Formula & Symmetry & Case & Theory & Remark & Result \\
\hline
Fe2Ga3 & P-3m1 & double counting: fixed, kelvin: 600 & r2SCAN+DMFT at 600 K with a fixed double counting, paramagnetic & - & energy gap from paramagnetic DMFT 0.0 eV; largest long-lived local moment along one axis in paramagnetic DMFT 1.30 Bohr magnetons \\
Co$_{2}$Pd$_{4}$Sc$_{3}$Sn$_{3}$ & I4/mmm & double counting: fixed, bands: r2scan, kelvin: 600 & r2SCAN+DMFT at 600 K with a fixed double counting, paramagnetic & - & energy gap from paramagnetic DMFT 0.0 eV; largest long-lived local moment along one axis in paramagnetic DMFT 0.68 Bohr magnetons; largest single-axis instantaneous local moment from dynamical mean-field theory 1.47 Bohr magnetons \\
Sr2Fe2As3P & Pm & double counting: fixed, bands: pbesol, kelvin: 600 & PBEsol+DMFT at 600 K with a fixed double counting, paramagnetic & - & energy gap from paramagnetic DMFT 0.0 eV; effective mass enhancement from dynamical mean-field theory 1.99; Sommerfeld coefficient γ per formula unit from DMFT 20.8 mJ/(mol K²); largest long-lived local moment along one axis in paramagnetic DMFT 0.99 Bohr magnetons; largest single-axis instantaneous local moment from dynamical mean-field theory 2.08 Bohr magnetons \\
Sr2FeO4 & I4/mmm & double counting: following, bands: pbesol, kelvin: 600 & PBEsol+DMFT at 600 K, paramagnetic & - & energy gap from paramagnetic DMFT 0.0 eV; largest long-lived local moment along one axis in paramagnetic DMFT 3.74 Bohr magnetons; largest single-axis instantaneous local moment from dynamical mean-field theory 3.902 Bohr magnetons \\
TaRu7 & P-6m2 & - & r2SCAN+DMFT at 600 K with a fixed double counting, paramagnetic & - & energy gap from paramagnetic DMFT 0.0 eV; effective mass enhancement from dynamical mean-field theory 1.10; Sommerfeld coefficient γ per formula unit from DMFT 22.9 mJ/(mol K²); largest single-axis instantaneous local moment from dynamical mean-field theory 1.57 Bohr magnetons; largest long-lived local moment along one axis in paramagnetic DMFT 0.10 Bohr magnetons \\
LiMn$_{4}$N$_{4}$ & I4/m & double counting: following, bands: r2scan, kelvin: 300 & r2SCAN+DMFT at 300 K, paramagnetic & - & energy gap from paramagnetic DMFT 0.0 eV; largest long-lived local moment along one axis in paramagnetic DMFT 1.36 Bohr magnetons; largest single-axis instantaneous local moment from dynamical mean-field theory 2.54 Bohr magnetons \\
Al$_{2}$Fe$_{3}$ & R$\bar{3}$m & - & r2SCAN+DMFT at 600 K with a fixed double counting, paramagnetic & - & energy gap from paramagnetic DMFT 0.0 eV; largest single-axis instantaneous local moment from dynamical mean-field theory 2.05 Bohr magnetons; largest long-lived local moment along one axis in paramagnetic DMFT 1.20 Bohr magnetons \\
FeOsY & Imma & double counting: fixed, kelvin: 600 & r2SCAN+DMFT at 600 K with a fixed double counting, paramagnetic & - & energy gap from paramagnetic DMFT 0.0 eV \\
Mn2Al9 & Cmcm & - & r2SCAN+DMFT at 600 K with a fixed double counting, paramagnetic & - & energy gap from paramagnetic DMFT 0.0 eV; largest single-axis instantaneous local moment from dynamical mean-field theory 2.37 Bohr magnetons; long-time μ$_{loc}$ (DMFT) 1.64 Bohr magnetons \\
MgNi$_{2}$P$_{4}$ & Fddd & - & PBEsol+DMFT at 600 K with a fixed double counting, paramagnetic & - & energy gap from paramagnetic DMFT 0.0 eV; effective mass enhancement from dynamical mean-field theory 1.21; Sommerfeld coefficient γ per formula unit from DMFT 9.7 mJ/(mol K²); largest single-axis instantaneous local moment from dynamical mean-field theory 0.97 Bohr magnetons; largest long-lived local moment along one axis in paramagnetic DMFT 0.09 Bohr magnetons \\
ZrTi5C3 & C2/m & - & PBEsol+DMFT at 600 K with a fixed double counting, paramagnetic & - & energy gap from paramagnetic DMFT 0.0 eV; effective mass enhancement from dynamical mean-field theory 1.14; Sommerfeld coefficient γ per formula unit from DMFT 15.5 mJ/(mol K²); DMFT local moment μ$_{loc}$ (instantaneous) 1.58 Bohr magnetons; long-time μ$_{loc}$ (DMFT) 0.12 Bohr magnetons \\
Co7NiSi16 & Fm-3m & - & r2SCAN+DMFT at 600 K with a fixed double counting, paramagnetic & - & energy gap from paramagnetic DMFT 0.0 eV; effective mass enhancement from dynamical mean-field theory 1.09 \\
MnCoGe4 & I4/m & - & r2SCAN+DMFT at 600 K with a fixed double counting, paramagnetic & - & energy gap from paramagnetic DMFT 0.0 eV; largest single-axis instantaneous local moment from dynamical mean-field theory 3.34 Bohr magnetons; largest long-lived local moment along one axis in paramagnetic DMFT 3.10 Bohr magnetons \\
Ti5Si2C3 & R-3m & - & PBEsol+DMFT at 600 K with a fixed double counting, paramagnetic & - & energy gap from paramagnetic DMFT 0.0 eV; effective mass enhancement from dynamical mean-field theory 1.11; Sommerfeld coefficient γ per formula unit from DMFT 6.7 mJ/(mol K²); largest single-axis instantaneous local moment from dynamical mean-field theory 1.56 Bohr magnetons; largest long-lived local moment along one axis in paramagnetic DMFT 0.08 Bohr magnetons \\
Dy$_{2}$MnO$_{6}$Tc & P2$_{1}$/c & double counting: following, kelvin: 600 & PBEsol+DMFT at 600 K, paramagnetic & 4f levels left out; 4f moments left out & energy gap from paramagnetic DMFT 1.9 eV; largest long-lived local moment along one axis in paramagnetic DMFT 4.80 Bohr magnetons; largest single-axis instantaneous local moment from dynamical mean-field theory 4.79 Bohr magnetons \\